DFT results

Formula & Symmetry & Method & Result \\
\hline
TiSiN2O & Cc & SevenNet-0+D3(BJ) (machine-learned potential) & cell volume 283.1 Å³; number of formula units Z 4 \\
BaGa2Te2Se2 & Cccm, orthorhombic & r²SCAN+rVV10 & volume of the unit cell 899.9 Å³; number of atoms in the cell 28; volume per atom 32.14 Å³ \\
Rb2NaGdF6 & I4/m & r²SCAN+rVV10 & unit-cell volume (Z = 2) 344.0 Å³; volume per atom 17.20 Å³ \\
Ba2ZnAsBi & Cmc21, orthorhombic & PBEsol & unit-cell volume (Z = 4) 665.8 Å³ \\
GaAl4N2As3 & R3m, rhombohedral & PBEsol & conventional cell volume (hexagonal axes, 30 atoms) 522.5 Å³ \\
In2GaAlN4 & Cm, monoclinic & GFN1-xTB (tight binding) & cell volume V 237.9 Å³; number of atoms in the cell 16 \\
MnP-type palladium monosilicide & Pnma, orthorhombic & PET-OMat-S (machine-learned potential) & unit cell volume 120.4 Å³; number of formula units Z 4 \\
GST124 & R3m, rhombohedral & rVV10 & cell volume V (hexagonal axes) 688.4 Å³; number of atoms in the cell 21 \\